Calculated properties

crystal, space group, system, method, result
BaMg2Ga2, I4/mmm, -, r2SCAN, elastic stiffness C11 86.8 GPa; elastic stiffness C12 13.3 GPa; elastic stiffness C13 26.0 GPa; elastic stiffness C33 68.3 GPa; elastic stiffness C44 36.6 GPa; elastic stiffness C66 29.4 GPa
SrIr2In5, Immm, -, r2SCAN, N_4d(E_F) of Sr in states/(eV·Sr atom) 0.30; N_5d(E_F) of Ir in states/(eV·Ir atom) 0.59; N_5s(E_F) of In in states/(eV·In atom) 0.043; N_5p(E_F) of In in states/(eV·In atom) 0.35
MnPS, P21/c, -, r2SCAN, mean atoms-in-molecules (AIM) basin volume for Mn 9.8 Å³; mean atoms-in-molecules (AIM) basin volume for P 16.8 Å³; mean atoms-in-molecules (AIM) basin volume for S 18.2 Å³
ScHfSn, -, "(100) surface slab, about 8 Å thick ({110} on the underlying tetragonal axes), with Lu for the outermost Sc", HSE06, calculated bandgap 0.0 eV